tetragonal Rh₂ReTi₃ (P4/mmm)
functional: r²SCAN
cell volume V: 88.86 Å³
number of atoms in the cell: 6

tetragonal Mg₄KSb₃ (P4/mmm)
functional: LC-ωPBE
cell volume V: 239.9 Å³
number of formula units Z: 1

rhombohedral Y₄CON₂ (R3̄m)
functional: GGA-PBEsol
cell volume V (hexagonal axes, Z = 3): 352.8 Å³

monoclinic NbHfSCl₇ (C2)
functional: r2SCAN+rVV10
cell volume V (40 atoms): 1117 Å³
volume per atom: 27.92 Å³

CuGa3Te5 (P213)
functional: r2SCAN+rVV10
cell volume V (36 atoms): 1056 Å³

1T-tantalum ditelluride (P3̄m1)
functional: HSE06+D3(BJ)
cell volume V (3 atoms): 73.29 Å³

trigonal MoZr₂CuN₄ (P321)
functional: r²SCAN
cell volume V: 923.0 Å³
number of formula units Z: 9

rhombohedral Al₄NiPt₃ (R3)
functional: LDA
cell volume V (hexagonal axes): 328.0 Å³
number of formula units Z: 3

Mn2P (P63/mmc)
functional: optB88-vdW
cell volume V (6 atoms): 69.22 Å³

Zn2SnSe4 (I-42m)
functional: GGA-PBEsol
cell volume V: 349.1 Å³
number of formula units Z: 2

monoclinic In₂CoCuSe₅ (Pm)
functional: r2SCAN+rVV10
cell volume V: 432.0 Å³
number of formula units Z: 2

monoclinic Ca₂Ba₂SiGeS₈ (Pm)
functional: rev-vdW-DF2
cell volume V (14 atoms): 349.1 Å³
volume per atom: 24.93 Å³